Simulation summary

r2SCAN meta-GGA gives MnRu$_2$ [C2/m] an average volume per atom of 13.5 Å³ per atom. r2SCAN meta-GGA gives HfTi3Ge4 [Pmmm] (on the lattice of HfTi3Si4) a density of states within about 0.2 eV of the Fermi energy of 0.439 states/eV per atom. r²SCAN+SOC predicts that electrons in Cs2Pd3S4 [Fmmm] has a Seebeck coefficient (1e+18 cm⁻³ doping, 900 K) of -779 μV K⁻¹, a Seebeck coefficient (1e+19 cm⁻³ doping, 900 K) of -585 μV K⁻¹, a Seebeck coefficient (1e+20 cm⁻³ doping, 900 K) of -387 μV K⁻¹ and a Seebeck coefficient (1e+21 cm⁻³ doping, 900 K) of -189 μV K⁻¹. PET-MAD-S 1.6 (machine-learned potential) gives Mg$_2$Pt$_3$Zn$_3$ [Amm2] a VRH shear modulus G of 54.34 GPa, an aggregate Young's modulus Y (VRH) of 142.4 GPa, a Poisson's ratio (Hill) of 0.310, a longitudinal acoustic velocity (polycrystalline average) of 4.196 km/s, an aggregate shear-wave velocity V$_S$ of 2.201 km/s and an elastic Debye temperature θ$_D$ of 294.9 K. r²SCAN+rVV10 gives SrPb$_2$Br$_6$ [C2/m] an average volume per atom of 34.7 Å³ per atom. r²SCAN+SOC predicts that mobile electrons in ZnIn$_2$SnSb$_4$ [I$\bar{4}$2m] (remark: The undoped crystal's own electrons and holes change the coefficient by 10 μV/K or more up to 10¹⁹ per cm³ at 600 K and up to 10¹⁹ at 900 K, and the second set's often at heavier doping and lower temperature too. Those values hang on the gap, and on giving electrons and holes the same relaxation time. r2SCAN usually makes a gap too narrow. HSE06 gives these bands a gap of 0.22 eV) has a highest power factor normalised by the relaxation time at 300 K with a Seebeck coefficient of magnitude no less than 100 microvolts per K of 3.4 ×10¹⁰ W/(m K² s) and a highest power factor normalised by the relaxation time at 600 K with a Seebeck coefficient of magnitude no less than 100 microvolts per K of 17 ×10¹⁰ W/(m K² s). r2SCAN meta-GGA predicts that Sc$_2$VPt$_9$ [P4/mmm] has a bulk modulus B$_0$ of 230 GPa. r²SCAN with HSE06 band edges predicts that F$_{O}$ in 1:2 ordered perovskite barium magnesium tantalate (site 6i at 0.17 0.83 0.68) (remark: further charges may be stable) has a number of unpaired electrons in the +1 charge state of 0.00 and a number of unpaired electrons in the 0 charge state of 1. r2SCAN meta-GGA gives Nb$_3$CrMn$_2$ [P4/mmm] a shear modulus μ of 94.8 GPa, an elastic modulus (E) of 248 GPa, a negative ratio of transverse to axial strain of 0.31, a calculated density of 8.44 g/cm³, a hydrostatic bulk modulus of 213 GPa and an A$_U$ of 0.62. r2SCAN meta-GGA gives YbHgPb [P63/mmc] a 5d-projected local density of states at the Fermi level per eV per ytterbium atom of 0.58, a 4f-projected local density of states at the Fermi level per eV per ytterbium atom of 0.63, a 5d-projected local density of states at the Fermi level per eV per mercury atom of 0.042, a 6s-projected local density of states at the Fermi level per eV per lead atom of 0.030 and a 6p-projected local density of states at the Fermi level per eV per lead atom of 0.68. r2SCAN meta-GGA predicts that Ti2Sn [Pnma] has a plasma frequency ω$_p$ of 1.24 eV, an rms electron group velocity at E$_F$ of 1.49 ×10⁵ m/s, a ρλ of 52.9 ×10⁻¹⁶ Ω m², a plasma frequency along the direction where it is lowest of 1.10 eV, a maximum Drude plasma frequency of 1.39 eV and a ρ × λ (best axis) of 44.3 ×10⁻¹⁶ Ω m². r²SCAN+rVV10 with HSE06 band edges predicts that S on Cl's site in AgAuCl4 [C2/c] (site 8f at 0.12 0.02 0.41, in equilibrium with the phases into which the crystal would decompose) has a formation energy at the VBM for charge state 0 of 0.90 eV and a formation energy at the VBM for charge state -1 of 2.61 eV. r2SCAN meta-GGA predicts that Cs$_3$KCd$_2$Sn$_2$ [Pm] has a convex hull distance ΔE$_{hull}$ of 9 meV atom⁻¹, an energy of cohesion of 1.73 eV per atom, a calculated density of 4.18 g/cm³ and a formation energy with SOC of -0.292 eV per atom. r²SCAN+rVV10 shifted to the HSE06 gap gives Tl3YI6 [C2] a 589 nm refractive index for polarization 35° off the c-axis of 2.25, a real part of the refractive index at 589 nm with the electric field 13° off the a axis of 2.35 and a b-axis refractive index at 589 nm of 2.38. PBEsol, with the gap widened to HSE06's gives Ca$_3$Mg$_2$Cu$_2$As$_4$ [P$\bar{3}$m1] (carriers: electrons) an electronic dielectric constant with a scissor shift to the HSE06 band gap of 12.6 and a total (electronic + ionic) dielectric constant with the gap shifted to that of HSE06 of 21.2. PET-MAD-S 1.6+D3(BJ) (machine-learned potential) predicts that B$_5$N$_4$As [I$\bar{4}$] has a C$_{44}$ of 317.0 GPa, a Poisson's ratio (Hill) of 0.127, an empirical Vickers hardness estimate of 41.73 GPa, a longitudinal acoustic velocity (polycrystalline average) of 12.35 km/s, an aggregate shear-wave velocity V$_S$ of 8.068 km/s and an elastic Debye temperature θ$_D$ of 1361 K. MACE-MPA-0+D3(BJ) (machine-learned potential) predicts that As$_4$Se$_5$ [P2$_1$/m] (remark: without LO-TO splitting) has a highest-frequency Γ mode without LO–TO splitting of 232 cm-1. r2SCAN meta-GGA predicts that NbZrB$_2$ [Amm2] has an E$_{form}$ of -0.79 eV per atom. r2SCAN meta-GGA gives Mg2Ir5PtB2 [P4/mbm] a main component V$_{zz}$ of the EFG tensor at Mg of -0.27 ×10²¹ V/m², a Mg quadrupolar asymmetry parameter η$_Q$ of 0.81, an unsigned quadrupole coupling constant (QCC) of Mg of 1.28 MHz, a Mg NQR frequency ν$_{NQR}$ (highest line) of 0.349 MHz and a main component V$_{zz}$ of the EFG tensor at B of 0.49 ×10²¹ V/m². r²SCAN+rVV10 gives Cu2MgSiTe4 [I-42m] a bulk modulus B$_0$ of 55 GPa. r2SCAN meta-GGA gives Ba$_2$Mg$_3$SnSb$_3$ [P$\bar{3}$m1] an average volume per atom of 33.1 Å³ per atom. r²SCAN with HSE06 band edges predicts that Cl$_{O}$ in alpha-boron suboxide (in the growth that favours it most) (remark: further charges may be stable) has a formation energy at the VBM for charge state +1 of 0.84 eV and a formation energy at the VBM for charge state 0 of 3.54 eV. r2SCAN meta-GGA predicts that Sc$_4$NbN$_5$ [I4/m] has a logarithmic average phonon frequency ω$_{log}$ in r2SCAN of 26.3 meV, a r2SCAN London penetration depth λ$_L$ in the clean limit of 53 nm, a ξ$_0$ (clean limit, r2SCAN) of 82 nm, a Fermi-surface variation of the superconducting energy gap Δ calculated with r2SCAN of 129 % and a λ⟨ω²⟩ of 1032 meV². PBEsol+SOC predicts that HP-LaPdSn has a TCR at 300 K of 0.34 % per K, a resistivity ρ at T = 77 K of 9.5 μΩ·cm, a ρ$_{wire}$ (8 nm, 300 K, best of three axes) of 38 μΩ·cm, a current-weighted MFP at 300 K of 12 nm, a Drude momentum relaxation time at 300 K of 25 fs and an electronic part of the thermal conductivity at 300 K derived from the electrical resistivity via the W–F law of 16 W m⁻¹ K⁻¹. r2SCAN meta-GGA gives V7Mo3Cr2 [I4/mmm] an interband ε$_2$ at 3 eV of 25 and an interband ε$_2$ at 5 eV of 11. r2SCAN meta-GGA gives SrLa2Mg [Immm] a bandwidth of hyperbolic dispersion of 0.00 eV and an average imaginary part of the interband relative permittivity (800–2500 nm) of 38. r2SCAN meta-GGA predicts that Rh$_2$Cd$_5$ [Pbam] has a main component V$_{zz}$ of the EFG tensor at Rh of -2.87 ×10²¹ V/m² and a Rh quadrupolar asymmetry parameter η$_Q$ of 0.83. r2SCAN meta-GGA gives TmCoSi [Pnma] a bulk modulus B$_0$ of 114 GPa. HSE06 hybrid DFT gives the (001) facet of AgCuInF$_6$ [C2/c] (terminated by a half layer of Ag over F, from the bulk band edges) a surface ionization potential (IP) of 7.26 eV. r²SCAN+rVV10 predicts that C19H15N3 [P-1] has a convex hull distance ΔE$_{hull}$ of 194 meV atom⁻¹, an energy of cohesion of 5.27 eV per atom and a calculated density of 1.37 g/cm³. r²SCAN+rVV10 predicts that Na$_2$InPuBr$_6$ [R3] has a convex hull distance ΔE$_{hull}$ of 41 meV atom⁻¹, an energy of cohesion of 3.35 eV per atom, a calculated density of 4.47 g/cm³ and a formation energy with SOC of -1.586 eV per atom. r2SCAN meta-GGA predicts that copper(II) hexafluorotitanate [I4/mmm] has a site-resolved magnetic moment (Cu) of 0.81 μ_B.